1. ordered Hf$_{0.5}$Zr$_{0.5}$O$_{2}$ (space group Pc, #7), Ti substituting for Hf paired with Sc substituting for Hf, alloy in an ordered configuration: HSE06 (remark: the host may rearrange around Sc_Hf–Ti_Hf(+1); the host may rearrange around Sc_Hf–Ti_Hf(+2)) (+1/+2) defect level above the top of the valence band 0.43 eV, (+1/+2) defect level below the bottom of the conduction band 5.16 eV
2. beta-Ga$_{2}$O$_{3}$, interstitial Co: HSE06 (remark: further charges may be stable) (+3/+4) defect level above the top of the valence band 0.15 eV, (+3/+4) defect level below the bottom of the conduction band 4.06 eV, (+2/+3) defect level above the top of the valence band 1.23 eV, (+2/+3) defect level below the bottom of the conduction band 2.98 eV, (+1/+2) defect level above the top of the valence band 2.94 eV, (+1/+2) defect level below the bottom of the conduction band 1.27 eV
3. NbSbO$_{4}$ (space group Pna2$_{1}$, #33), interstitial H: DD-RSH-CAM (0/+1) defect level above the top of the valence band 3.43 eV, donor ionization energy (0/+1) 0.87 eV, acceptor ionization energy (−1/0) 3.87 eV, (−1/0) defect level below the bottom of the conduction band 0.43 eV
4. a-Zn$_{20}$Sn$_{20}$O$_{60}$ (at.%), Si substituting for Zn, averaged over sites: HSE06 (remark: this method failed its lab check; a learned potential made the glass; often metastable; the carrier often lies away from the defect) (0/+2) defect level above the top of the valence band 2.86 eV, (0/+2) defect level below the bottom of the conduction band -0.36 eV
5. clinoenstatite (MgSiO3) (space group P21/c), N on O's site, site 4e at 0.39 0.22 0.51: r²SCAN with HSE06 band edges (0/+1) defect level above the top of the valence band 0.85 eV, donor ionization energy (0/+1) 5.88 eV, acceptor ionization energy (−1/0) 2.86 eV, (−1/0) defect level below the bottom of the conduction band 3.87 eV
6. 4H-SiC (space group P6$_{3}$mc, #186), silicon divacancy: r2SCAN (remark: v_Si–v_Si(-1) can rearrange into a lower defect; v_Si–v_Si(-2) can rearrange into a lower defect; the host may rearrange around v_Si–v_Si(-1)) (−2/−1) defect level above the top of the valence band 1.41 eV
7. Y2Te3 (space group R-3m), Te vacancy, site 6c at 0 0 0.22: r²SCAN+rVV10 with HSE06 band edges (remark: further charges may be stable) (+1/+2) defect level above the top of the valence band 0.68 eV, (+1/+2) defect level below the bottom of the conduction band 0.83 eV, (0/+1) defect level above the top of the valence band 1.34 eV, donor ionization energy (0/+1) 0.17 eV
8. BaCuSF (space group P4/nmm, #129), F vacancy: HSE06 (0/+1) defect level above the top of the valence band 2.00 eV, donor ionization energy (0/+1) 0.77 eV